Simulation summary

Compound, Symmetry, System, Method, Heat-carrier mean free path (median) [nm], Median speed of heat-carrying phonons [km s⁻¹], Median phonon scattering time for heat-carrying modes [ps]
AgPdCrO4, Imma, at T = 600 K, r²SCAN+U, 5.0, 2.3, 2.2
MgTiF6, R-3, at T = 600 K, r²SCAN, 1.5, 2.6, 0.71
HfZr2Pt4Sb4, I-42m, at T = 300 K, r²SCAN, 100, 2.1, 35
Na3La9O3(BO3)8, P-62m, at T = 600 K, r²SCAN, 12, 2.8, 2.9
AgBiZrS4, Imma, at T = 300 K, r²SCAN, 44, 1.8, 23
MgIn4SnS8, R3m, at T = 300 K, r²SCAN, 72, 2.3, 30
orthorhombic NdFeO3, -, at T = 600 K, r²SCAN+U, 22, 3.0, 7.1
beta-NaFeO2-type CdGeN2, -, at T = 300 K, r²SCAN, 500, 3.1, 120